Q: What does r2SCAN+rVV10 with HSE06 band edges give for cubic TaN(100)/Er2O2Se(01-11) (remark: this method failed a lab check: a barrier's change between two metals on one substrate; 4f levels left out)?
A: The E_c − E_F at the interface is 0.828 eV and the E_F − E_v at the interface is 2.15 eV.

Q: What does HSE06 give for Al(001) contact on As-terminated GaAs(001) with Ga replaced by Be at the interface (1.56×10¹⁴ cm⁻²) (remark: an idealized interface; the same calculation in r2SCAN failed its lab check on Si and Ge)?
A: The electron SBH is 1.22 eV and the φ_B,p is 0.13 eV.

Task: estimate the r2SCAN+rVV10 with HSE06 band edges result for CoAl(110) on top of SrF2(111) (fluorite structure).
Answer: E_c − E_F at the interface 3.18 eV

Task: estimate the r2SCAN+rVV10 with HSE06 band edges result for AgMg(110) on top of LiCl(001) (rock salt structure).
Answer: E_c − E_F at the interface 3.33 eV

Q: What does r2SCAN+rVV10 with HSE06 band edges give for ML WSi2N4 contacted by Pt3Sn(111) (remark: this method failed a lab check: a barrier's change between two contacts, against spectra)?
A: The E_c − E_F at the interface is 1.322 eV and the E_F − E_v at the interface is 1.372 eV.

Task: estimate the r2SCAN+rVV10 with HSE06 band edges result for NbRu(101)/Gd2O3(110) (remark: this method failed a lab check: a barrier's change between two metals on one substrate; 4f levels left out).
Answer: E_c − E_F at the interface 1.09 eV and E_F − E_v at the interface 4.30 eV

Q: What does r2SCAN with hybrid band edges give for GaP with an a-Zr0.9Si0.1O2 overlayer (remark: a learned potential made the glass; this method failed its lab check)?
A: The conduction band offset of Zr0.9Si0.1O2 with respect to GaP is 1.093 eV and the valence band offset of GaP with respect to Zr0.9Si0.1O2 is 2.37 eV.

Q: What does r2SCAN+rVV10 with HSE06 band edges give for PdTe(10-10)/La2SiO5(010) (remark: this method failed a lab check: a barrier's change between two metals on one substrate)?
A: The E_c − E_F at the interface is 3.64 eV and the E_F − E_v at the interface is 2.60 eV.